Computed values

Task: estimate the r2SCAN meta-GGA result for the (0001) surface of Li4ZnGa2 (space group R-3m).
Answer: surface formation energy 0.6 J/m2

Task: estimate the HSE06 hybrid DFT result for the (111) surface plane of half-Heusler HfRhSb (outermost layer Hf, subsurface Rh, from the bulk band edges).
Answer: surface IP 4.0 eV

Q: What does r²SCAN+U give for a neutral Ni monovacancy (V_Ni) in inverse spinel NiFe2O4 (space group Imma, no. 74) (at the Ni-rich extreme)?
A: The energy of formation is 4.4 eV.

Q: What does r2SCAN meta-GGA give for Ni2RhPtGe2 (space group P4mm, no. 99)?
A: The absorptive part of the interband relative permittivity at 3 eV is 17 and the absorptive part of the interband relative permittivity at 5 eV is 9.1.